DFT results

Crystal; Symmetry; Case; Method; Remark; Result
amorphous InGaZnO4; -; interstitial C; HSE06; "this method failed its lab check; a learned potential made the glass; only 2 of 6 sites gave a value"; "standard deviation of the (+2/+1) charge transition level above the VBM across sites 0.41 eV; standard deviation of the (+1/0) charge transition level above the VBM across sites 0.11 eV; standard deviation of the (0/-1) charge transition level above the VBM across sites 0.07 eV"
Sr3LaP3; P2_13; -; r2SCAN+rVV10; -; incompressibility 48 GPa
TlHgAsS3; Cmce; -; r2SCAN + SOC; -; number density of carriers of each sign without doping at 900 K 1.2e+16 cm⁻³
MgGa3; Pm-3m; -; PBEsol; doubtful; avg. Fermi velocity vF 12.22 10⁵ m/s